| Formula | Symmetry | Case | Theory | Remark | Result |
|---|---|---|---|---|---|
| rhombohedral Nb2RuCo3 | R-3m | - | r2SCAN | - | average DOS within approximately ±0.4 eV of the Fermi level 1.396 states/eV per atom |
| rhombohedral SrNi4O8 | R-3m | N(Ni) defect (site 1 of 2), dopant: N, 6.25% | PBEsol | doubtful: the cells may differ in a second way, such as a distortion that only some of them made, so their differences needn't come from the stated change | average DOS within approximately ±0.4 eV of the Fermi level 0.501 states/eV per atom; largest on-site spin moment 0.761 Bohr magnetons |
| rhombohedral Nb2Ni3Si | R-3m | neutral Ni(Nb) defect, 24 atoms per supercell | SCAN | - | average DOS within approximately ±0.4 eV of the Fermi level 0.946 states/eV per atom |
| Sr2Pt3AuGa4 | C222 | - | BEEF-vdW | - | average DOS within approximately ±0.4 eV of the Fermi level 0.490 states/eV per atom |
| Cu2GeS3 | Cm | Imm2 order | PBEsol | doubtful: it relaxed to a cell whose proportions differ from the given one's by over 8% | average DOS within approximately ±0.4 eV of the Fermi level 0.137 states/eV per atom |
| orthorhombic VPd4Au3 | Fmmm | (001) in-plane biaxial strain of -3%, no out-of-plane cell relaxation | PBEsol | - | average DOS within approximately ±0.4 eV of the Fermi level 0.748 states/eV per atom; largest on-site spin moment 1.151 Bohr magnetons; average in-plane stress (σxx + σyy)/2 (tensile > 0) -14.92 GPa |
| rhombohedral Mn2ZnC | R-3m | N(C) defect, 1 out of 7 | HSE06 | - | average DOS within approximately ±0.4 eV of the Fermi level 0.336 states/eV per atom; spin polarization near the Fermi level -10.55 %; largest on-site spin moment 3.394 Bohr magnetons |
| TaSeS | R3m | 1 + 1 superlattice | SCAN | - | average DOS within approximately ±0.4 eV of the Fermi level 0.476 states/eV per atom |
| LuGeS | P4/nmm | - | HSE06 | - | average DOS within approximately ±0.4 eV of the Fermi level 0.222 states/eV per atom |
| monoclinic Hf6P3Se4S2 | C2/m | - | r²SCAN+D3(BJ) | - | average DOS within approximately ±0.4 eV of the Fermi level 0.270 states/eV per atom; energy relative to the composition-weighted average of Hf2PSe2 and Hf2PS2 in their R-3m forms 0.422 meV per atom |
| Pd5Ag4 | I4/mmm | - | PBEsol | - | average DOS within approximately ±0.4 eV of the Fermi level 0.720 states/eV per atom |
| trigonal NbWCo4 | P-3m1 | neutral H(i) defect, 36 atoms per supercell | r²SCAN+rVV10 | - | average DOS within approximately ±0.4 eV of the Fermi level 1.350 states/eV per atom |
| rhombohedral Sc2Rh4ZnSn | R-3m | Li(Zn) defect, 1 out of 4 | HSE03 | - | average DOS within approximately ±0.4 eV of the Fermi level 0.165 states/eV per atom |
| trigonal NbWSi2C4 | P3m1 | - | PBEsol | - | average DOS within approximately ±0.4 eV of the Fermi level 0.362 states/eV per atom |
| tetrataenite (NiFe) | - | Ag(Fe) defect, 1 out of 16 | PBEsol | - | average DOS within approximately ±0.4 eV of the Fermi level 0.813 states/eV per atom; spin polarization near the Fermi level -31.47 %; total magnetic moment per cell 48.94 Bohr magnetons; largest on-site spin moment 2.696 Bohr magnetons |
| tetragonal Hf4Mn | I4/m | neutral V(Hf) defect, 25 atoms per supercell | r2SCAN | - | average DOS within approximately ±0.4 eV of the Fermi level 0.864 states/eV per atom |